Simulation summary

1. ordered InBr₀.₆Cl₀.₄ in C2/m: r2SCAN + spin-orbit coupling valence spin splitting 0.00 meV, valence spin splitting coefficient α 0.00 eV Å, conduction spin splitting 0.00 meV, conduction spin splitting coefficient α 0.00 eV Å
2. C₈H₁₂N₂O₃ in P1̄: r2SCAN + spin-orbit coupling valence spin splitting 0.00 meV, valence spin splitting coefficient α 0.00 eV Å, conduction spin splitting 0.00 meV, conduction spin splitting coefficient α 0.00 eV Å
3. B₄C in Cm: r2SCAN + spin-orbit coupling valence spin splitting 0.00 meV, conduction spin splitting 0.00 meV
4. C24H38Si2 in P-1: r2SCAN + spin-orbit coupling valence spin splitting 0.00 meV, valence spin splitting coefficient α 0.00 eV Å, conduction spin splitting 0.00 meV, conduction spin splitting coefficient α 0.00 eV Å
5. CHN₅O₃ in Cc: r2SCAN + spin-orbit coupling valence spin splitting 1 meV, conduction spin splitting 0.00 meV
6. LiAg₂Bi₃S₆ in C2/m: r2SCAN + spin-orbit coupling valence spin splitting 0.00 meV, valence spin splitting coefficient α 0.00 eV Å, conduction spin splitting 0.00 meV, conduction spin splitting coefficient α 0.00 eV Å
7. NaLiWS4 in Cmcm: r2SCAN + spin-orbit coupling valence spin splitting 0.00 meV, valence spin splitting coefficient α 0.00 eV Å, conduction spin splitting 0.00 meV, conduction spin splitting coefficient α 0.00 eV Å